First-principles data

- PbAg2Se2 (#164): r2SCAN lowest ω_opt(Γ) (< 0 if imaginary) 43.45 cm-1, average linear CTE at 300 K 22.54 10⁻⁶/K, in-plane (⊥ c) coefficient of linear thermal expansion at 300 K 29.87 10⁻⁶/K, CTE ∥ c at 300 K 7.874 10⁻⁶/K, Grüneisen parameter at 300 K 2.341, constant-pressure heat capacity (Cp) at 300 K 128.55 J/(mol K)
- FeZn2Al (I4/mmm): r2SCAN energy above the convex hull 40 meV atom⁻¹, cohesive energy E_c 2.88 eV per atom, electronic density of states at the Fermi level N(E_F) 0.26 per eV per atom, γ_band 2.44 mJ/(mol K²), density ρ 6.77 g/cc